Computed values

r2SCAN meta-GGA gives Ba3Fe2Sc2Nb2As2N6S [I4/mmm] a formation energy of -1.24 eV/atom.
DFT (PBEsol) gives LaRhNiZn [R3m] a formation energy of -0.43 eV/atom.
r2SCAN meta-GGA predicts that Na2YPaS4 [P2/m] has a formation energy of -1.90 eV/atom.
r2SCAN+rVV10 gives ordered AlSb0.5As0.5 [I-42d] a formation energy of -0.40 eV/atom.
r2SCAN meta-GGA predicts that calcium selenate [Pnma] has a formation energy of -1.79 eV/atom. In the lab, CaSeO4 (phase not stated) shows a formation enthalpy of -265.25 kcal/mol (298 K).
DFT-LDA predicts that NbVPt2 [P4/mmm] has a formation energy of -0.62 eV/atom.
r2SCAN meta-GGA predicts that Ni2PdCu3 [R-3m] has a formation energy of 0.01 eV/atom.
r2SCAN meta-GGA predicts that Ca3Pd8Sb [R3m] has a formation energy of -0.59 eV/atom.
r2SCAN+rVV10 gives K2LiP [Cmcm] a formation energy of -0.51 eV/atom.
DFT (PBEsol) gives In4MgS3 [P2/c] a formation energy of -0.31 eV/atom.
PET-OMat-S (machine-learned potential) predicts that Cu2SnTe3 [Cm] (Cm-type ordering) has a formation energy of -0.11 eV/atom. As measured, Cu2SnTe3 (phase not stated) has a formation enthalpy of -118.7 kJ/mol, or -0.205 eV/atom (298 K, EMF).
r2SCAN+rVV10 predicts that BiIrSe2 [R-3m] has a formation energy of -0.26 eV/atom.
MACE-MPA-0 (machine-learned potential) gives half-Heusler TiPtSn [F-43m] a formation energy of -0.84 eV/atom.
r2SCAN meta-GGA gives ZrAgIn [P-6m2] a formation energy of -0.25 eV/atom.
r2SCAN meta-GGA predicts that BaPd6Au6 [Immm] has a formation energy of -0.25 eV/atom.
DFT (PBEsol) gives K2AuAgTe2 [C2/m] a formation energy of -0.56 eV/atom.